DFT results

## Al7Te10 in R32
r2SCAN+rVV10 shifted to the HSE06 gap results
n(0): 2.68
high-frequency dielectric constant ε∞: 7.18
index of refraction at 589 nm: 2.95
Δn(λ → ∞): 0.009
birefringence Δn at 589 nm: 0.035
optical absorption edge at 1 μm⁻¹ (direct transitions only): 2.28 eV

## TbPbKCl6 in P-31c
r2SCAN+rVV10 shifted to the HSE06 gap results
n(0): 1.77
high-frequency dielectric constant ε∞: 3.13
index of refraction at 589 nm: 1.81
Δn(λ → ∞): 0.052
birefringence Δn at 589 nm: 0.058
V-number: 29

## HgCu2Ra2Tl2O8 in I4mm
r2SCAN shifted to the HSE06 gap results
n(0): 2.43
high-frequency dielectric constant ε∞: 5.88
index of refraction at 589 nm: 2.55
Δn(λ → ∞): 0.138
birefringence Δn at 589 nm: 0.503
optical absorption edge at 1 μm⁻¹ (direct transitions only): 1.74 eV

## bismuth thiophosphate in P21/c
r2SCAN+rVV10 shifted to the HSE06 gap results
n(0): 2.67
high-frequency dielectric constant ε∞: 7.10
index of refraction at 589 nm: 2.90
Δn(λ → ∞): 0.257
birefringence Δn at 589 nm: 0.332
V-number: 8.4

## Tb2CeRb3S6 in C2/m
r2SCAN+rVV10 shifted to the HSE06 gap results
n(0): 2.00
high-frequency dielectric constant ε∞: 4.00
index of refraction at 589 nm: 2.05
Δn(λ → ∞): 0.078
birefringence Δn at 589 nm: 0.090
V-number: 26

## C6H4CuNO2 in Fdd2
r2SCAN+rVV10 shifted to the HSE06 gap results
n(0): 1.90
high-frequency dielectric constant ε∞: 3.62
index of refraction at 589 nm: 2.09
Δn(λ → ∞): 0.338
birefringence Δn at 589 nm: 0.229
optical absorption edge at 1 μm⁻¹ (direct transitions only): 2.21 eV

## C20H16N2 in P21
r2SCAN+rVV10 shifted to the HSE06 gap results
n(0): 1.87
high-frequency dielectric constant ε∞: 3.51
index of refraction at 589 nm: 1.96
Δn(λ → ∞): 0.180
birefringence Δn at 589 nm: 0.226
V-number: 12

## ordered Mg0.5Cd0.5I2 in R-3m
r2SCAN shifted to the HSE06 gap + SOC results
n(0): 2.13
high-frequency dielectric constant ε∞: 4.56
index of refraction at 589 nm: 2.22
Δn(λ → ∞): 0.034
birefringence Δn at 589 nm: 0.040
V-number: 19

## Ni2Ba2FrF9 in R3m
r2SCAN+U shifted to the HSE06 gap results
n(0): 1.60
high-frequency dielectric constant ε∞: 2.57
index of refraction at 589 nm: 1.61
Δn(λ → ∞): 0.002
birefringence Δn at 589 nm: 0.002
V-number: 76

## Ca3C3Te in P-6m2
r2SCAN shifted to the HSE06 gap results
n(0): 2.46
high-frequency dielectric constant ε∞: 6.05
index of refraction at 589 nm: 2.79
Δn(λ → ∞): 0.549
birefringence Δn at 589 nm: 0.939
optical absorption edge at 1 μm⁻¹ (direct transitions only): 2.53 eV

## VAgCs2Se4 in Fddd
r2SCAN+rVV10 shifted to the HSE06 gap results
n(0): 2.32
high-frequency dielectric constant ε∞: 5.37
index of refraction at 589 nm: 2.70
Δn(λ → ∞): 0.137
birefringence Δn at 589 nm: 0.180
optical absorption edge at 1 μm⁻¹ (direct transitions only): 2.25 eV

## Sn8In6S19 in P1
r2SCAN shifted to the HSE06 gap results
n(0): 3.09
high-frequency dielectric constant ε∞: 9.56
index of refraction at 589 nm: 3.56
Δn(λ → ∞): 0.053
birefringence Δn at 589 nm: 0.251
optical absorption edge at 1 μm⁻¹ (direct transitions only): 1.38 eV

## K3ErSi3O8(OH)2 in Pnma
r2SCAN shifted to the HSE06 gap results
n(0): 1.58
high-frequency dielectric constant ε∞: 2.49
index of refraction at 589 nm: 1.59
Δn(λ → ∞): 0.019
birefringence Δn at 589 nm: 0.019
V-number: 71

## Mn2Fr3Br7 in I4/mmm
r2SCAN+U+rVV10 shifted to the HSE06 gap results
n(0): 1.84
high-frequency dielectric constant ε∞: 3.40
index of refraction at 589 nm: 1.89
Δn(λ → ∞): 0.000
birefringence Δn at 589 nm: 0.001
V-number: 29

## Al2P4S13 in P-1
r2SCAN+rVV10 shifted to the HSE06 gap results
n(0): 2.27
high-frequency dielectric constant ε∞: 5.16
index of refraction at 589 nm: 2.37
Δn(λ → ∞): 0.195
birefringence Δn at 589 nm: 0.240
V-number: 17

## MnTl2Na2O6 in C2/m
r2SCAN shifted to the HSE06 gap results
n(0): 2.21
high-frequency dielectric constant ε∞: 4.90
index of refraction at 589 nm: 2.36
Δn(λ → ∞): 0.342
birefringence Δn at 589 nm: 0.434
optical absorption edge at 1 μm⁻¹ (direct transitions only): 2.94 eV

## SnGeMoO6 in P42nm
r2SCAN shifted to the HSE06 gap results
n(0): 2.20
high-frequency dielectric constant ε∞: 4.84
index of refraction at 589 nm: 2.64
Δn(λ → ∞): 0.161
birefringence Δn at 589 nm: 0.543
optical absorption edge at 1 μm⁻¹ (direct transitions only): 1.99 eV

## AmSr6O8 in Fm-3m
r2SCAN shifted to the HSE06 gap results
n(0): 1.83
high-frequency dielectric constant ε∞: 3.34
index of refraction at 589 nm: 1.88
optical absorption edge at 1 μm⁻¹ (direct transitions only): 2.70 eV
calculated energy difference ΔE (absorption onset minus band gap): 0.16 eV

## Ca2(O2)F2 in C2/m
r2SCAN shifted to the HSE06 gap results
n(0): 1.59
high-frequency dielectric constant ε∞: 2.52
index of refraction at 589 nm: 1.60
Δn(λ → ∞): 0.115
birefringence Δn at 589 nm: 0.120
V-number: 74

## Sn2GeSe3 in P3m1
r2SCAN+rVV10 shifted to the HSE06 gap results
n(0): 5.85
high-frequency dielectric constant ε∞: 34.2
index of refraction at 589 nm: 5.47
Δn(λ → ∞): 0.019
birefringence Δn at 589 nm: 0.340
optical absorption edge at 1 μm⁻¹ (direct transitions only): 0.34 eV

## CrYSr3O6 in R-3c
r2SCAN+U shifted to the HSE06 gap results
n(0): 1.93
high-frequency dielectric constant ε∞: 3.74
index of refraction at 589 nm: 1.97
Δn(λ → ∞): 0.086
birefringence Δn at 589 nm: 0.096
V-number: 37

## Cu5CsSe3 in Pmma
r2SCAN shifted to the HSE06 gap results
n(0): 2.96
high-frequency dielectric constant ε∞: 8.76
index of refraction at 589 nm: 3.29
Δn(λ → ∞): 0.358
birefringence Δn at 589 nm: 1.032
optical absorption edge at 1 μm⁻¹ (direct transitions only): 1.31 eV

## Y4CoCr3O12 in P-1
r2SCAN+U shifted to the HSE06 gap results
n(0): 2.15
high-frequency dielectric constant ε∞: 4.64
index of refraction at 589 nm: 2.22
Δn(λ → ∞): 0.033
birefringence Δn at 589 nm: 0.037
V-number: 23

## magnesium metastannate in I4/mcm
r2SCAN shifted to the HSE06 gap results
n(0): 1.88
high-frequency dielectric constant ε∞: 3.54
index of refraction at 589 nm: 1.92
Δn(λ → ∞): 0.005
birefringence Δn at 589 nm: 0.016
V-number: 29

## NbMgLa2O6 in R-3
r2SCAN shifted to the HSE06 gap results
n(0): 2.24
high-frequency dielectric constant ε∞: 5.00
index of refraction at 589 nm: 2.37
Δn(λ → ∞): 0.075
birefringence Δn at 589 nm: 0.133
optical absorption edge at 1 μm⁻¹ (direct transitions only): 2.05 eV

## SrMoO3(HAsO4)·H2O in C2/c
r2SCAN shifted to the HSE06 gap results
n(0): 1.83
high-frequency dielectric constant ε∞: 3.34
index of refraction at 589 nm: 1.87
Δn(λ → ∞): 0.189
birefringence Δn at 589 nm: 0.208
V-number: 30

## LiTiSi2O6 in C2/c
r2SCAN+U shifted to the HSE06 gap results
n(0): 1.73
high-frequency dielectric constant ε∞: 2.98
index of refraction at 589 nm: 1.76
Δn(λ → ∞): 0.026
birefringence Δn at 589 nm: 0.035
V-number: 26

## EuAsO2I in P21/m
r2SCAN shifted to the HSE06 gap results
n(0): 2.11
high-frequency dielectric constant ε∞: 4.44
index of refraction at 589 nm: 2.29
Δn(λ → ∞): 0.113
birefringence Δn at 589 nm: 0.179
optical absorption edge at 1 μm⁻¹ (direct transitions only): 2.33 eV

## BaTm6Ge7O24 in P21/m
r2SCAN shifted to the HSE06 gap results
n(0): 1.77
high-frequency dielectric constant ε∞: 3.14
index of refraction at 589 nm: 1.79
Δn(λ → ∞): 0.022
birefringence Δn at 589 nm: 0.023
V-number: 54

## Fe2MnI8 in C2/m
r2SCAN+U+rVV10 shifted to the HSE06 gap results
n(0): 2.28
high-frequency dielectric constant ε∞: 5.21
index of refraction at 589 nm: 2.85
Δn(λ → ∞): 0.177
birefringence Δn at 589 nm: 0.469
optical absorption edge at 1 μm⁻¹ (direct transitions only): 2.09 eV

## CdZn3Se4 in P-43m
r2SCAN shifted to the HSE06 gap results
n(0): 2.47
high-frequency dielectric constant ε∞: 6.11
index of refraction at 589 nm: 2.76
optical absorption edge at 1 μm⁻¹ (direct transitions only): 2.13 eV
calculated energy difference ΔE (absorption onset minus band gap): 0.02 eV
optical absorption edge at 10 μm⁻¹ (direct transitions only): 3.43 eV

## CdBa2PoO6 in Fm-3m
r2SCAN shifted to the HSE06 gap results
n(0): 2.23
high-frequency dielectric constant ε∞: 4.95
index of refraction at 589 nm: 2.34
optical absorption edge at 1 μm⁻¹ (direct transitions only): 1.63 eV
calculated energy difference ΔE (absorption onset minus band gap): 0.74 eV
optical absorption edge at 10 μm⁻¹ (direct transitions only): 2.89 eV